Calculated properties

- Cu2BeSiTe4 (I-42m), electrons: HSE06 with spin–orbit coupling Seebeck coefficient at 300 K and a carrier concentration of 1e+18 cm⁻³ -388 μV K⁻¹, Seebeck coefficient at 300 K and a carrier concentration of 1e+19 cm⁻³ -200 μV K⁻¹, Seebeck coefficient at 300 K and a carrier concentration of 1e+20 cm⁻³ -67 μV K⁻¹, Seebeck coefficient at 300 K and a carrier concentration of 1e+21 cm⁻³ -42 μV K⁻¹
- Li2O (Pnma), holes: HSE06 with spin–orbit coupling Seebeck coefficient at 300 K and a carrier concentration of 1e+18 cm⁻³ 674 μV K⁻¹, Seebeck coefficient at 300 K and a carrier concentration of 1e+19 cm⁻³ 477 μV K⁻¹, Seebeck coefficient at 300 K and a carrier concentration of 1e+20 cm⁻³ 288 μV K⁻¹, Seebeck coefficient at 300 K and a carrier concentration of 1e+21 cm⁻³ 127 μV K⁻¹
- ilmenite-type MgGeO3 (R-3), holes: HSE06 with spin–orbit coupling Seebeck coefficient at 300 K and a carrier concentration of 1e+18 cm⁻³ 754 μV K⁻¹, Seebeck coefficient at 300 K and a carrier concentration of 1e+19 cm⁻³ 555 μV K⁻¹, Seebeck coefficient at 300 K and a carrier concentration of 1e+20 cm⁻³ 358 μV K⁻¹, Seebeck coefficient at 300 K and a carrier concentration of 1e+21 cm⁻³ 171 μV K⁻¹
- Bi6WO12 (R-3), holes: HSE06 with spin–orbit coupling Seebeck coefficient at 300 K and a carrier concentration of 1e+18 cm⁻³ 536 μV K⁻¹, Seebeck coefficient at 300 K and a carrier concentration of 1e+19 cm⁻³ 340 μV K⁻¹, Seebeck coefficient at 300 K and a carrier concentration of 1e+20 cm⁻³ 167 μV K⁻¹, Seebeck coefficient at 300 K and a carrier concentration of 1e+21 cm⁻³ 66 μV K⁻¹